DFT results

We ran SevenNet-l3i5 (machine-learned potential) on AgZnPS3O (P1, triclinic) and found that its cell volume is 150.6 Å³, its number of formula units Z is 1 and its volume per atom is 21.52 Å³. When Sc2Si (Pnma, orthorhombic) is calculated with DFT (r2SCAN), the volume of the conventional unit cell (12 atoms) is 245.4 Å³. We ran r²SCAN+rVV10 on USnTe (P4/nmm) and found that its volume of the unit cell (Z = 2) is 170.0 Å³ and its volume per atom is 28.34 Å³. We ran MS2 on InGaAl2P2Sb2 (P2, monoclinic) and found that its cell volume V is 205.3 Å³ and its number of atoms in the cell is 8. We ran r²SCAN+rVV10 on CeVSb3 (Pbcm, orthorhombic) and found that its cell volume is 502.8 Å³ and its number of atoms in the cell is 20. We ran DFT (r2SCAN) on La3AgCd3Sn2 (P-62m) and found that its volume of the conventional unit cell is 243.8 Å³ and its number of formula units Z is 1. We ran DFT (LDA) on AgBiF4 (Cmmm, orthorhombic) and found that its cell volume (Z = 2) is 200.1 Å³ and its volume per atom is 16.68 Å³. When In2PAs (P-4m2, tetragonal) is calculated with PBE+D3(BJ), the unit cell volume (4 atoms) is 108.1 Å³. When ReSSe (P3m1, trigonal) is calculated with vdW-DF-C09, the volume of the conventional unit cell (12 atoms) is 219.0 Å³ and the volume per atom is 18.25 Å³. We ran DFT (r2SCAN) on V3W13SnAs (I4mm, tetragonal) and found that its volume of the conventional unit cell is 580.0 Å³ and its number of atoms in the cell is 36. We ran DFT (r2SCAN) on Ce2ZrO6 (P-3m1, trigonal) and found that its unit cell volume is 113.2 Å³ and its number of formula units Z is 1. When MgFePdPt (Pmm2, orthorhombic) is calculated with PET-OMat-S (machine-learned potential), the cell volume (16 atoms) is 240.3 Å³ and the volume per atom is 15.02 Å³.